crystal & space group & functional & bulk modulus −V(∂P/∂V) [GPa] \\
\hline
AuSbS2 & P-1 & r2SCAN+rVV10 & 17.2 \\